tetragonal intermetallic Ta4W3 (I4/mmm) by PBEsol -> theoretical E_g 0.00 eV
Zr2Ni2Au (P4/mbm) by PET-OMat-S (machine-learned potential) -> arithmetic mean of the Voigt and Reuss shear moduli 54.77 GPa, polycrystalline Young's modulus (Hill) 146.1 GPa, single-crystal elastic constant C11 219.1 GPa, single-crystal elastic constant C12 98.59 GPa, single-crystal elastic constant C13 126.0 GPa, single-crystal elastic constant C33 183.0 GPa
trigonal intermetallic Ba3Mg2Cu2Bi4 (P-3m1), biaxially strained by +2% in the (0001) plane by r²SCAN (remark: doubtful: the gap is so narrow that the bands may be crossed or inverted) -> theoretical direct gap E_g,dir 0.065 eV
triclinic Ba6Cm2Mo3O18 (P-1) by r2SCAN+U -> heat of formation -2.88 eV/atom
Y3Cu4B4C3 (I4/mmm) by r²SCAN -> EFG tensor eigenvalue V_zz for Cu 0.56 ×10²¹ V/m², asymmetry parameter of the electric field gradient at Cu 0.93, magnitude of C_Q(Cu) 2.95 MHz, highest Cu NQR frequency 1.68 MHz
tetragonal intermetallic Hf12Al3Sn (P4/mmm) by r²SCAN -> ε_2 at 0.5 eV excluding the intraband (Drude) term 76, ε_2 at 0.75 eV excluding the intraband (Drude) term 58, ε_2 at 1 eV excluding the intraband (Drude) term 52, ε_2 at 1.25 eV excluding the intraband (Drude) term 42, ε_2 at 1.5 eV excluding the intraband (Drude) term 30, ε_2 at 2 eV excluding the intraband (Drude) term 25
GeS2 (P42/nmc), at 4 GPa by mTASK -> CBM effective mass 0.27 m₀
wurtzite boron nitride, copper in an interstitial position by HSE06 -> (0/+) defect level above the top of the valence band 4.85 eV, (0/+) defect level below the bottom of the conduction band 1.68 eV, (3-/2-) defect level above the top of the valence band 5.79 eV, (3-/2-) defect level below the bottom of the conduction band 0.74 eV